{"compound": "InGeTaS5", "space_group": "P-1", "method": "r2SCAN", "n(In 5s) per atom summed over filled states": 1.8, "occupied In 5s band center relative to the valence band maximum [eV]": -2.56, "n(In 5p) per atom summed over filled states": 1.0, "n(Ge 4s) per atom summed over filled states": 1.2, "occupied Ge 4s band center relative to the valence band maximum [eV]": -10.17, "n(Ge 4p) per atom summed over filled states": 2.2}
{"compound": "Pb2RuO5", "space_group": "I4mm", "method": "r²SCAN+rVV10 shifted to the HSE06 gap", "computed absorption threshold measured from the band-gap energy [eV]": 0.06, "optical absorption edge at 10 μm⁻¹ (direct transitions only) [eV]": 2.38, "direct contribution to the absorption coefficient at 589 nm [per μm]": 0.00, "ideal solar conversion efficiency of a 0.5 micron thick PV cell without phonon-assisted absorption [%]": 15.1}
{"compound": "monoclinic XeF4 (100)/c-BN (110)", "method": "r²SCAN+rVV10 with HSE06 band edges", "valence band offset (film relative to the substrate) [eV]": -0.40, "conduction band offset (film relative to the substrate) [eV]": -1.54}
{"compound": "MnCr2Se6", "space_group": "C2/m", "system": "600 K", "method": "r²SCAN+rVV10", "median group speed of heat-carrying modes in the direction of poorest heat conduction [km s⁻¹]": 0.97, "median lifetime of heat-carrying phonons along the direction of lowest thermal conductivity [ps]": 13}
{"compound": "Sr2Pd4AgGe3", "space_group": "P-4m2", "method": "r2SCAN", "bulk elastic modulus [GPa]": 92}
{"compound": "Mg5MnSe6", "space_group": "C2/m", "method": "r2SCAN", "hole effective mass at 13 degrees from the direction perpendicular to the bc plane [mₑ]": 1.2, "mh* along b [mₑ]": 1.8, "hole effective mass mh* at 13° from [001] [mₑ]": 1.8}
{"compound": "Be9Sb2SiTe8", "space_group": "P-4m2", "method": "r²SCAN+rVV10", "density [g cm⁻³]": 5.00, "energy above the lowest-energy combination of other phases [meV/atom]": 14, "cohesion energy [eV per atom]": 3.63}
{"compound": "ScSeCl", "space_group": "Pmmn", "method": "HSE06+D3", "atomic volume [Å³ per atom]": 25.4}
{"compound": "RbLiOsCl6", "space_group": "P312", "method": "r²SCAN+rVV10", "formation enthalpy [eV per atom]": -1.36}
{"compound": "film of cubic Si (111) on orthorhombic Ag3PS4 (010)", "method": "r²SCAN+rVV10", "separation work [J/m^2]": 1.48, "d_min (film–substrate) [Å]": 2.13, "interfacial dipole [eV]": -0.532}
{"compound": "Y2Ni3GaSi4", "space_group": "P-4m2", "method": "r2SCAN", "remark": "metallic, and in good metals electrons carry most of the heat", "B/G ratio": 2.02, "P-wave velocity VP [km s⁻¹]": 6.25, "transverse acoustic velocity [km s⁻¹]": 3.41, "average elastic wave velocity vm [km s⁻¹]": 3.81, "Debye temperature [K]": 457, "minimum lattice thermal conductivity [W m-1 K-1]": 1.2}
{"compound": "TiIr2Al", "space_group": "Fm-3m", "method": "r2SCAN", "atomic volume [Å³ per atom]": 14.3}
{"compound": "Ti4CoHg3", "space_group": "P4/mmm", "system": "at the lattice parameters of Ti4CoZn3", "method": "HSE06", "computed energy gap [eV]": 0.00}
{"compound": "TlRbHgTe", "space_group": "F-43m", "method": "HSE06+BSE", "median energy of optical transitions [eV]": 2.677}
{"compound": "spinel ZnGa2O4", "system": "Au incorporated on the Ga sublattice (AuGa), 12.5% Au-doped", "method": "HSE06", "computed HOMO-LUMO gap [eV]": 1.554, "total spin magnetic moment of the cell [Bohr magnetons]": 2, "maximum site-projected spin moment [Bohr magnetons]": 0.905}
{"compound": "LaPtN", "space_group": "P4_2/mmc", "method": "PBEsol", "formation enthalpy [eV per atom]": -0.95}
{"compound": "GdMoO4Cl", "space_group": "C2/m", "method": "r2SCAN", "mean vibrational wavenumber of the Gd sublattice [cm-1]": 124, "mean vibrational wavenumber of the Mo sublattice [cm-1]": 303, "mean vibrational wavenumber of the O sublattice [cm-1]": 425, "mean vibrational wavenumber of the Cl sublattice [cm-1]": 160}
{"compound": "TaTiN", "space_group": "P4/nmm", "method": "r2SCAN", "lowest optical phonon frequency at Γ (imaginary shown as negative) [cm-1]": 106.3}
{"compound": "Cs2CdSe3(031)", "space_group": "Cc", "method": "r²SCAN+rVV10", "surface energy σ [J/m^2]": 0.30}
{"compound": "K2Pa2NpSe6", "space_group": "C2/m", "method": "r²SCAN+rVV10", "spacing between the uppermost valence band and the next one of like spin [eV]": 0.03}
{"compound": "V5Ir", "space_group": "Cmmm", "method": "PBEsol", "average DOS within approximately ±0.2 eV of the Fermi level [states/eV per atom]": 0.772, "G_VRH [GPa]": 90.88, "Young's modulus E in the Hill approximation [GPa]": 241.9, "Drude plasma energy ħω_p averaged over directions [eV]": 5.322, "direction-averaged ρλ [10⁻¹⁶ Ω m²]": 8.517, "Poisson's ratio (Voigt–Reuss–Hill average)": 0.331}
{"compound": "beta-HgS", "space_group": "F-43m", "system": "temperature: 300", "method": "Boltzmann equation in r²SCAN+rVV10", "⟨Γ/ω⟩ (phonon BTE, r2SCAN, 300 K) [%]": 15.29}
{"compound": "PaAu3(111)", "space_group": "Fm-3m", "method": "r2SCAN", "surface energy σ [J/m^2]": 1.15}
{"compound": "η2-CuAl", "space_group": "C2/m", "system": "(51-1) surface, ending in CuAl2 over Cu3Al", "method": "r2SCAN", "displacement of surface aluminum atoms away from the middle of the slab [Å]": -0.03, "displacement of surface copper atoms away from the middle of the slab [Å]": -0.10}